Formula; Symmetry; Theory; Magnetic moment [μB/formula unit]
Na2CaCl4; No. 55; DFT-PBEsol; 0.00